DFT results

Formula	Space group	Theory	Result
CrFO2Sn	P4mm	r²SCAN+rVV10	unit cell volume (Z = 1) 61.75 Å³
Ag2GaInSeTe3	P1	GGA-PBEsol	cell volume 239.3 Å³; number of atoms in the cell 8; volume per atom 29.91 Å³
Cd2N3Ta	C2/m	GGA-PBEsol	unit-cell volume (Z = 4) 297.5 Å³
Cs4Mg2SiSn	Amm2	r²SCAN	unit cell volume 723.9 Å³; number of atoms in the cell 16
As2CdFr2Zn	Amm2	PET-MAD-S 1.6 (machine-learned potential)	unit cell volume 412.1 Å³; number of atoms in the cell 12
Ca6S6Se2Zr	Fm-3m	HSE	unit cell volume 1508 Å³; number of formula units Z 4
BaK3	Fm-3m	GGA-PBEsol	volume of the unit cell 1087 Å³; number of atoms in the cell 16
Au3Bi2Ga	I4/mmm	OFR2	conventional cell volume 277.7 Å³; number of atoms in the cell 12
Cr4Si3	Pna21	r²SCAN	cell volume (Z = 8) 686.0 Å³
AlFe2Mn	I4/mmm	r²SCAN	unit cell volume (8 atoms) 101.1 Å³
BaSrMg5Ag5	Pmmm	GGA-PBEsol	cell volume V 279.9 Å³; number of formula units Z 1; volume per atom 23.33 Å³
As12Cr2Nb	C2/c	GGA-PBE	unit cell volume (Z = 4) 1146 Å³